DFT results

HSE06+SOC run on tetradymite-type Bi2Te2Se (R-3m) finished: thermoelectric power of the undoped crystal at 300 K with density-of-states scattering = -427 μV K⁻¹, thermoelectric power of the undoped crystal at 600 K with density-of-states scattering = -226 μV K⁻¹, thermoelectric power of the undoped crystal at 900 K with density-of-states scattering = -164 μV K⁻¹
r2SCAN+SOC run on O5V2 (C2/m) finished: thermoelectric power of the undoped crystal at 900 K with density-of-states scattering = -156 μV K⁻¹